compound & symmetry & method & result & experiment \\
\hline
Ca2AuGa4Al3 intermetallic & #115 & DFT (r2SCAN) & convex hull distance ΔE_hull 87 meV atom⁻¹; cohesive energy 3.40 eV/atom; total density of states (TDOS) at E_F 0.22 per eV per atom; unenhanced Sommerfeld coefficient γ 5.1 mJ/(mol K²); crystallographic density D_x 5.31 g/cm³; formation energy with SOC -0.435 eV/atom & - \\
tantalum sulfide (Ta3S4) & #176 & DFT (r2SCAN) & constant-volume heat capacity at 50 K 34.3 J/(mol K); constant-volume heat capacity at 100 K 81.2 J/(mol K); constant-volume heat capacity at 200 K 135.8 J/(mol K); constant-volume heat capacity at 298 K 154.7 J/(mol K); constant-volume heat capacity at 600 K 169.4 J/(mol K); constant-volume heat capacity at 1000 K 172.9 J/(mol K) & - \\
Y2NiBi4 intermetallic & #115 & PET-MAD, harmonic, at constant volume, on a structure that the potential relaxed and DFT didn't & constant-volume heat capacity C_V at 298 K (MLIP, harmonic approximation) 170.8 J/(mol K) & - \\
Ca(OH)2 & #14 & DFT (r2SCAN) & constant-volume heat capacity at 50 K 8.0 J/(mol K); constant-volume heat capacity at 100 K 31.0 J/(mol K); constant-volume heat capacity at 200 K 61.5 J/(mol K); constant-volume heat capacity at 298 K 77.5 J/(mol K); constant-volume heat capacity at 600 K 97.0 J/(mol K); constant-volume heat capacity at 1000 K 106.0 J/(mol K) & Ca(OH)2 (P-3m1): heat capacity 84.52 J/(mol K) (298 K) \\
TaNi2Zn intermetallic & #123 & PBEsol+DMFT & Sommerfeld coefficient 5.960 mJ/(mol K²) & - \\
barium yttrium nickel oxide (BaYNiO4) & #107 & r²SCAN+U & convex hull distance ΔE_hull 122 meV atom⁻¹; total density of states (TDOS) at E_F 0.15 per eV per atom; unenhanced Sommerfeld coefficient γ 2.45 mJ/(mol K²); crystallographic density D_x 6.28 g/cm³ & - \\
InAl4As3Bi2 & #44 & PET-OMAD-S (machine-learned potential) & lowest ω_opt(Γ) (< 0 if imaginary) 37.30 cm-1; coefficient of linear expansion at room temperature averaged over the three principal axes 1.862 ppm/°C; Gruneisen gamma at room temperature 0.210; molar heat capacity at constant pressure and 300 K 230.2 J/(mol K); S_298.15 360.9 J/(mol K) & - \\
Hf2Ag3Au intermetallic & #99 & DFT (r2SCAN) & convex hull distance ΔE_hull 84 meV atom⁻¹; cohesive energy 4.28 eV/atom; total density of states (TDOS) at E_F 0.31 per eV per atom; unenhanced Sommerfeld coefficient γ 4.38 mJ/(mol K²); crystallographic density D_x 13.21 g/cm³; formation energy with SOC -0.164 eV/atom & - \\